Calculated properties

Formula, Space group, System, Functional, Remark, Result, experiment
Sc5InAl4, P4/mmm, -, DFT (r2SCAN), -, "electrons per atom (filled shells, Al 3p) 2.4; band centre from the Fermi level (filled shells, Al 3p) -2.77 eV", -
Ta4Ni5Sn5, I-4, -, DFT (r2SCAN), -, electron mass (in the ab plane) 0.67 m_e; electron mass (along c) 0.79 m_e, -
La3NS3, Pnma, for T = 300 K, DFT (r2SCAN), -, frequency below which heat is carried in 100 nm grains (50%) 59 cm-1; frequency below which heat is carried in 100 nm grains (90%) 151 cm-1, -
Pb5Sb2S8, P-3m1, -, r2SCAN+rVV10, -, nearest neighbours (Sb–S) 2.69 Å; nearest neighbours (Pb–S) 2.94 Å, -
a-Te43Ge30Se17P10, -, -, r2SCAN+rVV10, a learned potential made the glass; this method failed its lab check; its conductivities tend to be low, Allen-Feldman thermal conductivity at 300 K 0.137 W/(m K); thermal diffusivity at 300 K 0.108 mm²/s, -
Sr2CaCd2Sb2F4, I4/mmm, -, "HSE06 with spin-orbit coupling where it matters, at 300 K", -, density-of-states mass of the holes in HSE06 0.81 mₑ, -
antifluorite disodium selenide, Fm-3m, Pr on the Na site, r2SCAN+rVV10 with HSE06 band edges, further charges may be stable, unpaired electrons outside 4f shells (charge +2) 0.00; unpaired electrons outside 4f shells (charge +1) 1, -
GaAl3O6, R-3, "interstitial O, in the growth that favours it most", r2SCAN with HSE06 band edges, further charges may be stable, formation energy with Fermi level at valence band top (charge +2) 2.81 eV; formation energy with Fermi level at valence band top (charge +1) 3.23 eV; formation energy with Fermi level at valence band top (charge 0) 4.92 eV; formation energy with Fermi level at valence band top (charge -1) 8.91 eV; formation energy with Fermi level at valence band top (charge -2) 12.71 eV, -
C12H16Br2MnN8, C2/c, -, r2SCAN+rVV10, -, nearest neighbours (N–H) 1.01 Å; nearest neighbours (C–H) 1.08 Å; nearest neighbours (C–N) 1.33 Å; nearest neighbours (Mn–N) 2.22 Å; nearest neighbours (H–Br) 2.51 Å, -
cubic perovskite strontium hafnium oxide, -, -, PBE0, -, calculated band gap 6.11 eV, band gap 6.1 eV (cubic perovskite)
Tl2SnF6, P-3m1, -, DFT (r2SCAN), -, "rms displacement at 298 K (Tl, c) 0.184 Å; rms displacement at 298 K (Tl, perpendicular to c) 0.172 Å; rms displacement at 298 K (Sn, c) 0.123 Å; rms displacement at 298 K (Sn, perpendicular to c) 0.118 Å; rms displacement at 298 K (F, c) 0.176 Å; rms displacement at 298 K (F, perpendicular to c) 0.178 Å", -
Ga2Ge2S7, Cmc21, (110) surface, DFT (r2SCAN), -, surface ionization energy 6.54 eV, -
Cs2AuF6, I4/mmm, -, DFT (r2SCAN), -, electron mass (in the ab plane) 11 m_e; electron mass (along c) 6.0 m_e, -
Ti3InB, Pm-3m, -, PET-MAD-S 1.6 (machine-learned potential), -, shear modulus (Hill average) 97.71 GPa; Young's modulus (Hill average) 237.8 GPa; elastic constant C11 308.0 GPa; elastic constant C12 56.03 GPa; elastic constant C44 82.37 GPa; Poisson's ratio (Hill average) 0.217, -
La3MgAlS7, P63, Al vacancy defect, r2SCAN with HSE06 band edges, further charges may be stable, zero phonon line (electron capture at charge +1) 1.79 eV; relaxation energy (electron capture at charge +1) 1.43 eV; mean phonon energy (electron capture at charge +1) 19 meV; lower bound on the Huang Rhys factor (electron capture at charge +1) 76.2; classical barrier to nonradiative capture (electron capture at charge +1) 0.02 eV, -
ZrO2, -, "Si migration by the interstitial mechanism, monoclinic, charge +4", DFT (r2SCAN), this method missed its lab check, migration barrier (within the (1 0 0) plane) 2.27 eV, -
SrCa2Rh, Pnma, -, DFT (r2SCAN), -, energy above hull 34 meV/atom; cohesive energy 3.10 eV/atom; density 3.56 g/cm³, -
CsTaB2O6, Pmn21, "F on O's site, site 2a at 0 0.04 0.38", r2SCAN with HSE06 band edges, further charges may be stable, zero phonon line (hole capture at charge 0) 4.31 eV; relaxation energy (hole capture at charge 0) 0.58 eV; mean phonon energy (hole capture at charge 0) 132 meV; classical barrier to nonradiative capture (hole capture at charge 0) 5.95 eV; emission peak if radiative (hole capture at charge 0) 3.73 eV, -
Fr2TeO2F4, C2/m, -, DFT (r2SCAN), -, hole mass (along b) 2.2 m_e; hole mass (at 19° from [101]) 8.5 m_e, -
Ti2PdSn, P4/mmm, -, DFT (r2SCAN), -, reflectance (450 nm) 41 %; reflectance (550 nm) 48 %; reflectance (633 nm) 51 %; reflectance (650 nm) 52 %, -
Ta3B2, P4/mbm, -, "Eliashberg theory (on r2SCAN's linear response, with PBEsol's spin-orbit correction)", -, "Sommerfeld coefficient γ in r2SCAN, with any correction for spin-orbit coupling 3.67 mJ/(mol K²); superconducting temperature by anisotropic Eliashberg theory in r2SCAN, with any correction for spin-orbit coupling 0.0 K; electron-phonon coupling λ in r2SCAN, with any correction for spin-orbit coupling 0.20; superconducting temperature by isotropic Eliashberg theory in r2SCAN, with any correction for spin-orbit coupling 0.0 K; product of λ and the phonons' mean square energy 282 meV²; logarithmic mean energy of the phonons that couple in r2SCAN, with any correction for spin-orbit coupling 26.7 meV", -
disodium molybdate, P-1, -, hybrid DFT (HSE06), -, calculated band gap 6.02 eV, "Na2MoO4 (Fd-3m): optical gap 4.57 eV (absorption edge from [F(R)hv]^2 plot, UV-Vis diffuse reflectance)"
I-42d SiO2(100) on Pm-3m NiAl(110), -, -, r2SCAN+rVV10, an idealized interface; this method failed its lab check, inverse interface capacitance with frozen ions -1.0 m²/F; added equivalent oxide thickness with frozen ions -0.3 Å, -
cubic strontium titanium oxide, Pm-3m, Ru on the Sr site, hybrid DFT (HSE06), "The perfect crystal gains by a distortion that a defect or a carrier set off in the larger supercell, so it is probably unstable at 0 K, and these numbers are for the undistorted form", transition level above valence band (+1/0) 2.24 eV; transition level below conduction band (+1/0) 1.09 eV; transition level above valence band (0/-1) 3.27 eV; transition level below conduction band (0/-1) 0.07 eV; transition level above valence band (-1/-2) 3.32 eV; transition level below conduction band (-1/-2) 0.02 eV, -
Li2AgAsSeS3, Cm, -, mBEEF, -, onset of strong absorption (10 per μm) 2.003 eV; reflectance at 589 nm 29.03 %; refractive index at 589 nm 3.123; extinction coefficient at 589 nm 0.775; refractive index at 193 nm 2.480; extinction coefficient at 193 nm 0.931, -
a-Te58Ge27In15, -, -, r2SCAN+rVV10, a learned potential made the glass, density 5.60 g/cm³, -
strontium pyroniobate, Cmcm, -, DFT (r2SCAN), -, elastic constant (C11) 333 GPa; elastic constant (C12) 73.9 GPa; elastic constant (C13) 111 GPa; elastic constant (C22) 172 GPa; elastic constant (C23) 61.8 GPa; elastic constant (C33) 247 GPa, -
Tl2SrCl4, P4122, -, r2SCAN+rVV10, -, nearest neighbours (Sr–Cl) 2.85 Å; nearest neighbours (Tl–Cl) 3.10 Å, -
NaBaCuO2, P2/c, -, DFT (r2SCAN), -, distance to the next valence band 0.00 eV, -
K2CaH4, I4/mmm, -, DFT (r2SCAN), -, volume 19.6 Å³/atom, -
CuAuAl2O4, P-6m2, -, r2SCAN with spin–orbit coupling, "The undoped crystal's own electrons and holes change the coefficient by 10 μV/K or more up to 10¹⁸ per cm³ at 900 K, and the second set's often at heavier doping and lower temperature too. Those values hang on the gap, and on giving electrons and holes the same relaxation time. r2SCAN usually makes a gap too narrow. HSE06 gives these bands a gap of 2.11 eV", "undoped Seebeck coefficient (a, 900 K) 458 μV/K; undoped Seebeck coefficient (c, 900 K) -809 μV/K", -
Sc3TaRh4, P4/mmm, -, DFT (r2SCAN), -, unscreened plasma energy of free electrons 4.41 eV; least unscreened plasma energy over polarisations 3.95 eV; lowest plasmon 11.43 eV; plasmonic quality −ε1/ε2 at 633 nm 0.30; sunlight absorbed by an opaque piece 41 %; daylight through a 10 nm film 40 %, -